DFT results

formula, space group, system, experiment, theory, remark, result
YbB12 (ytterbium dodecaboride), Fm-3m, -, density = 4.825 g/cm³ (X-ray density), r2SCAN meta-GGA, -, density 4.84 g/cm3; ΔE vs. competing phases 33 meV per atom; atomization energy per atom 6.10 eV per atom; electronic DOS g(EF) 0.26 per eV per atom
HfZr2N, Cmc21, -, -, r2SCAN meta-GGA, -, elastic modulus c44 62.3 GPa; elastic modulus c55 94.2 GPa; elastic modulus c66 65.0 GPa
Bi(SO3)F, P21/m, -, -, r2SCAN meta-GGA, -, formation energy relative to the convex hull 105 meV per atom; atomization energy per atom 3.99 eV per atom; density 4.91 g/cm3; formation energy per atom including spin-orbit coupling -1.452 eV per atom
ordered Cd0.2Zn0.8S0.2Se0.8, R3m, -, -, MACE-MPA-0 (machine-learned potential), -, volume per atom 24.2 Å3/atom
Ru3P2, P-3m1, -, -, r2SCAN meta-GGA, -, λ at the reflectance dip 740 nm; reflectivity at the bottom of the spectral dip 39 %
HfN on Si(111), -, -, -, r²SCAN with HSE06 band edges, this method failed its lab check, n-type SBH 0.86 eV; p-type SBH 0.26 eV
C6O10N10F2, P21/c, -, -, HSE06 hybrid DFT, -, effective density of states for holes at T = 300 K 2.1e+21 cm⁻³
DyNiBi, F-43m, at 600 K, -, r2SCAN meta-GGA, -, median MFP of heat-carrying phonons 15 nm; κ-weighted median phonon speed 2.0 km s⁻¹; median heat-carrier lifetime 7.2 ps